[HSEsol] MnP-type cobalt monophosphide: total spin moment = 0.3 μB per formula unit
[r2SCAN] Sc2Re (space group I4/mcm, #140) (remark: the magnetic order is undecided): total spin moment = 0.31 μB per formula unit
[revPBE+D3] CuCd(SeO3)2 (space group P21/c, #14) (remark: in its own antiferromagnetic order): total spin moment = 0.00 μB per formula unit
[r2SCAN] Sc2Co21B6 (space group Fm-3m, #225): total spin moment = 29.12 μB per formula unit
[r2SCAN] YPtSi (space group P63/mmc): total spin moment = 0.00 μB per formula unit
[r2SCAN] ScCoP (space group P21/m, #11): total spin moment = 0.76 μB per formula unit
[LDA] CoCuIn2 (space group P4/mmm, #123) (remark: not the ground state): total spin moment = 0.52 μB per formula unit
[PBE] YbIF (space group P4/nmm): total spin moment = 0.00 μB per formula unit
[r2SCAN+rVV10] Be(NO3)F (space group R32, #155): total spin moment = 0.00 μB per formula unit
[r2SCAN] Sc2SeS2 (space group Immm, #71): total spin moment = 0.00 μB per formula unit
[r2SCAN] Ba9Mn2O9 (space group I4/mmm, #139): total spin moment = 0.00 μB per formula unit
[r2SCAN] La2Ru3Ga5 (space group Ibam, #72): total spin moment = 0.52 μB per formula unit
[r2SCAN] NaAs (space group Immm, #71): total spin moment = 0.00 μB per formula unit
[r2SCAN] Gd3RuO7 (space group Cmc21) (remark: the magnetic order is undecided): total spin moment = 7.00 μB per formula unit
[OFR2] TiVCr2N4 (space group Pmmm, #47) (remark: doubtful; another spin order may be lower): total spin moment = 3.99 μB per formula unit
[r2SCAN] Ag2RuO2(AsO4) (space group P-1, #2): total spin moment = 0.00 μB per formula unit
[r2SCAN+rVV10] Be2AlCN (space group R3m, #160): total spin moment = 0.00 μB per formula unit
[PBEsol+SOC] Pt2Co3 (space group R-3m, #166) (remark: another spin order may be lower): total spin moment = 5.78 μB per formula unit
[r2SCAN] Pt3AgO (space group R-3m, #166) (remark: the magnetic order is undecided): total spin moment = 0.00 μB per formula unit
[r2SCAN+rVV10] Ba2Bi2O5 (space group C2/c): total spin moment = 0.00 μB per formula unit
[r2SCAN] Li17Zr9N17 (space group Cm): total spin moment = 0.00 μB per formula unit
[r2SCAN+rVV10] Pb6LaO7Br (space group Cmcm, #63): total spin moment = 0.00 μB per formula unit
[PBEsol] La3RuIn (space group P63/mmc, #194): total spin moment = 0.00 μB per formula unit
[AM05+SOC] TiNbCo2Pt2Al2 (space group C222, #21) (remark: another spin order may be lower): total spin moment = 1.03 μB per formula unit